Pd7Se4 in P21212; r²SCAN; states at the Fermi level per eV per atom of its element (Pd 4d): 0.39; states at the Fermi level per eV per atom of its element (Se 4p): 0.39
Ce2Co3Ge5 in Ibam, no. 72; r²SCAN; states at the Fermi level per eV per atom of its element (Ce 5d): 0.23; states at the Fermi level per eV per atom of its element (Ce 4f): 2.07; states at the Fermi level per eV per atom of its element (Co 3d): 0.39; states at the Fermi level per eV per atom of its element (Ge 4s): 0.014; states at the Fermi level per eV per atom of its element (Ge 4p): 0.13
SrPd5Ag7 in Imm2, no. 44; r²SCAN; states at the Fermi level per eV per atom of its element (Sr 4d): 0.19; states at the Fermi level per eV per atom of its element (Pd 4d): 0.41; states at the Fermi level per eV per atom of its element (Ag 4d): 0.043
Fe5Ni3 in Fmmm, no. 69; r²SCAN; states at the Fermi level per eV per atom of its element (Fe 3d): 0.58; states at the Fermi level per eV per atom of its element (Ni 3d): 0.47
Ba2RhPd3In4 in P-4m2, no. 115; r²SCAN; states at the Fermi level per eV per atom of its element (Ba 5d): 0.63; states at the Fermi level per eV per atom of its element (Rh 4d): 0.94; states at the Fermi level per eV per atom of its element (Pd 4d): 0.26; states at the Fermi level per eV per atom of its element (In 5s): 0.073; states at the Fermi level per eV per atom of its element (In 5p): 0.72
NbVCP in P6_3mc, no. 186; r²SCAN; states at the Fermi level per eV per atom of its element (Nb 4d): 0.44; states at the Fermi level per eV per atom of its element (V 3d): 0.92; states at the Fermi level per eV per atom of its element (C 2p): 0.077; states at the Fermi level per eV per atom of its element (P 3p): 0.11
La2Pd4InGa in P-3m1, no. 164; r²SCAN; states at the Fermi level per eV per atom of its element (La 5d): 0.57; states at the Fermi level per eV per atom of its element (La 4f): 0.075; states at the Fermi level per eV per atom of its element (Pd 4d): 0.16; states at the Fermi level per eV per atom of its element (In 5s): 0.044; states at the Fermi level per eV per atom of its element (In 5p): 0.66; states at the Fermi level per eV per atom of its element (Ga 4s): 0.039
Y2Rh2Ir3B4 in Fmmm, no. 69; r²SCAN; states at the Fermi level per eV per atom of its element (Y 4d): 0.57; states at the Fermi level per eV per atom of its element (Rh 4d): 0.20; states at the Fermi level per eV per atom of its element (Ir 5d): 0.20; states at the Fermi level per eV per atom of its element (B 2p): 0.13
Sc5Rh2In4 in Pbam, no. 55; r²SCAN; states at the Fermi level per eV per atom of its element (Sc 3d): 0.56; states at the Fermi level per eV per atom of its element (Rh 4d): 0.23; states at the Fermi level per eV per atom of its element (In 5s): 0.025; states at the Fermi level per eV per atom of its element (In 5p): 0.31
Sr2Sb2Te in I4/mmm, no. 139; r2SCAN+rVV10; states at the Fermi level per eV per atom of its element (Sr 4d): 0.16; states at the Fermi level per eV per atom of its element (Sb 5s): 0.014; states at the Fermi level per eV per atom of its element (Sb 5p): 0.28; states at the Fermi level per eV per atom of its element (Te 5s): 0.00; states at the Fermi level per eV per atom of its element (Te 5p): 0.005
Ir3AuBi8 in R-3, no. 148; r2SCAN+rVV10; states at the Fermi level per eV per atom of its element (Ir 5d): 0.46; states at the Fermi level per eV per atom of its element (Au 5d): 0.052; states at the Fermi level per eV per atom of its element (Bi 6s): 0.030; states at the Fermi level per eV per atom of its element (Bi 6p): 0.65
CaLa2PtAl3Ge2 in Amm2, no. 38; r²SCAN; states at the Fermi level per eV per atom of its element (Ca 3d): 0.27; states at the Fermi level per eV per atom of its element (La 5d): 0.68; states at the Fermi level per eV per atom of its element (La 4f): 0.095; states at the Fermi level per eV per atom of its element (Pt 5d): 0.38; states at the Fermi level per eV per atom of its element (Al 3p): 0.34; states at the Fermi level per eV per atom of its element (Ge 4s): 0.057
Ca2NbPt3Ge4 in P-4m2, no. 115; r²SCAN; states at the Fermi level per eV per atom of its element (Ca 3d): 0.21; states at the Fermi level per eV per atom of its element (Nb 4d): 0.86; states at the Fermi level per eV per atom of its element (Pt 5d): 0.29; states at the Fermi level per eV per atom of its element (Ge 4s): 0.046; states at the Fermi level per eV per atom of its element (Ge 4p): 0.30
Mn2Au3 in C2/m, no. 12; r²SCAN; states at the Fermi level per eV per atom of its element (Mn 3d): 0.28; states at the Fermi level per eV per atom of its element (Au 5d): 0.044
YScNi2 in P4/mmm, no. 123; r²SCAN; states at the Fermi level per eV per atom of its element (Y 4d): 0.59; states at the Fermi level per eV per atom of its element (Sc 3d): 0.59; states at the Fermi level per eV per atom of its element (Ni 3d): 0.44
Sr2Ag6Zn in P-3m1, no. 164; r²SCAN; states at the Fermi level per eV per atom of its element (Sr 4d): 0.50; states at the Fermi level per eV per atom of its element (Ag 4d): 0.034; states at the Fermi level per eV per atom of its element (Zn 3d): 0.004
NbSb2 in I4/mcm, no. 140; r²SCAN; states at the Fermi level per eV per atom of its element (Nb 4d): 1.16; states at the Fermi level per eV per atom of its element (Sb 5s): 0.049; states at the Fermi level per eV per atom of its element (Sb 5p): 0.26
Ag3Te2S in Cmcm, no. 63; r2SCAN+rVV10; states at the Fermi level per eV per atom of its element (Ag 4d): 0.11; states at the Fermi level per eV per atom of its element (Te 5s): 0.006; states at the Fermi level per eV per atom of its element (Te 5p): 0.48; states at the Fermi level per eV per atom of its element (S 3p): 0.32
YNi6P4 in P-6m2; r²SCAN; states at the Fermi level per eV per atom of its element (Y 4d): 0.24; states at the Fermi level per eV per atom of its element (Ni 3d): 0.40; states at the Fermi level per eV per atom of its element (P 3p): 0.26
Ca5In6 in Immm, no. 71; r²SCAN; states at the Fermi level per eV per atom of its element (Ca 3d): 0.31; states at the Fermi level per eV per atom of its element (In 5s): 0.049; states at the Fermi level per eV per atom of its element (In 5p): 0.43
Sc6Ge2PSe3 in C2/m, no. 12; r²SCAN; states at the Fermi level per eV per atom of its element (Sc 3d): 0.33; states at the Fermi level per eV per atom of its element (Ge 4s): 0.001; states at the Fermi level per eV per atom of its element (Ge 4p): 0.092; states at the Fermi level per eV per atom of its element (P 3p): 0.036; states at the Fermi level per eV per atom of its element (Se 4p): 0.042
antifluorite Be2B; r²SCAN; states at the Fermi level per eV per atom of its element (B 2p): 0.42
LaMgRh2 in P4/mmm, no. 123; r²SCAN; states at the Fermi level per eV per atom of its element (La 5d): 0.27; states at the Fermi level per eV per atom of its element (La 4f): 0.022; states at the Fermi level per eV per atom of its element (Rh 4d): 0.28
HfZrPtCu in Amm2; r²SCAN; states at the Fermi level per eV per atom of its element (Hf 5d): 0.72; states at the Fermi level per eV per atom of its element (Zr 4d): 1.23; states at the Fermi level per eV per atom of its element (Pt 5d): 0.16; states at the Fermi level per eV per atom of its element (Cu 3d): 0.14